crystal  theory  ideal work of separation [J/m2]  minimum distance across the interface d_min [angstrom]  interfacial dipole energy [eV]
R-3m Ba3V2O8(01-12) on R-3m Ba2NF(10-14)  r²SCAN+rVV10  0.68  2.44  -0.21